Task: estimate the r2SCAN+rVV10 result for monoclinic ordered SnTe₀.₂S₀.₈ (space group C2/m, no. 12).
Answer: heat of formation -0.4 eV atom⁻¹

Q: What does r²SCAN give for monoclinic intermetallic La₂RhGa₂ (space group C2/m, no. 12)?
A: The heat of formation is -0.8 eV atom⁻¹.

Task: estimate the PET-OMAD-S+D3(BJ) (machine-learned potential) result for orthorhombic indium gallium aluminum antimonide (InGaAlSb₃) (space group C222₁, no. 20).
Answer: heat of formation 0.0 eV atom⁻¹

Q: What does r²SCAN give for SrZnSi2 (space group Cmcm)?
A: The heat of formation is -0.3 eV atom⁻¹.

Q: What does r²SCAN give for rhombohedral copper zirconium nitride (CuZr₂N₃) (space group R3m, no. 160)?
A: The heat of formation is -1.3 eV atom⁻¹.

Q: What does r2SCAN+U give for trigonal magnesium iron neptunium oxide (MgFeNpO₆) (space group P3̄1c, no. 163)?
A: The heat of formation is -2.4 eV atom⁻¹.

Task: estimate the SevenNet-l3i5 (machine-learned potential) result for tetragonal palladium hafnium germanide (Pd₂HfGe₂) (space group I4/mmm, no. 139).
Answer: heat of formation -0.5 eV atom⁻¹

Q: What does HSE06 give for Li2PtF6 (space group Fm-3m)?
A: The heat of formation is -2.0 eV atom⁻¹.

Task: estimate the r²SCAN result for V2AlN (space group P63/mmc).
Answer: heat of formation -0.9 eV atom⁻¹

Task: estimate the PBEsol result for trigonal intermetallic Nb₄Mn₆NiBe (space group P3̄m1, no. 164).
Answer: heat of formation -0.2 eV atom⁻¹

Task: estimate the r²SCAN result for cubic cobalt nitride (Co₈N) (space group Fm3̄m, no. 225).
Answer: heat of formation 0.1 eV atom⁻¹

Q: What does HSE06 give for orthorhombic Ga₃AlNBi₃ (space group Pmm2, no. 25)?
A: The heat of formation is 0.1 eV atom⁻¹.

Q: What does mBEEF give for HfTaAu (space group P4/nmm) (remark: doubtful: it includes the strain energy of another functional's geometry)?
A: The heat of formation is -0.4 eV atom⁻¹.

Q: What does r²SCAN give for rhombohedral intermetallic Pd₄ZnAl₃ (space group R3̄m, no. 166)?
A: The heat of formation is -0.8 eV atom⁻¹.

Task: estimate the MS-PBEl result for hexagonal intermetallic NbIrCo (space group P6₃/mmc, no. 194) (remark: doubtful: it includes the strain energy of another functional's geometry).
Answer: heat of formation -0.4 eV atom⁻¹

Q: What does PET-MAD-S 1.6 (machine-learned potential) give for monoclinic hafnium tin platinum selenide (HfSnPt₂Se₈) (space group P2/m, no. 10) (remark: doubtful: it includes the strain energy of another functional's geometry)?
A: The heat of formation is -0.7 eV atom⁻¹.